PBEsol predicts that B2 PdCu [Pm-3m] has an average linear CTE at 300 K of 12.01 ×10⁻⁶ K⁻¹, a macroscopic Grüneisen parameter at 300 K of 2.165, a Cp (300 K) of 49.30 J/(mol K) and a S at 298.15 K of 69.42 J/(mol K).
PBEsol predicts that lanthanum yttrium phosphide (La3YP4) [Pm-3m] has an average linear CTE at 300 K of 9.407 ×10⁻⁶ K⁻¹, a macroscopic Grüneisen parameter at 300 K of 1.490, a Cp (300 K) of 189.28 J/(mol K) and a S at 298.15 K of 256.80 J/(mol K).
r²SCAN predicts that iron monosilicide (FeSi) [Pm-3m] (pressure: 3 GPa) has an average linear CTE at 300 K of 7.864 ×10⁻⁶ K⁻¹, a macroscopic Grüneisen parameter at 300 K of 1.972, a Cp (300 K) of 41.74 J/(mol K) and a S at 298.15 K of 35.90 J/(mol K). Experiment gives FeSi (P213) at ambient pressure a linear thermal expansion coefficient of 13 10⁻⁶/K (298 K), a heat capacity of 48.5 J/(mol K) (298 K) and a standard entropy of 44.7 J/(mol K) (298 K).
PBEsol predicts that intermetallic PdAg [Pm-3m] has an average linear CTE at 300 K of 13.38 ×10⁻⁶ K⁻¹, a macroscopic Grüneisen parameter at 300 K of 2.366, a Cp (300 K) of 50.16 J/(mol K) and a S at 298.15 K of 78.80 J/(mol K).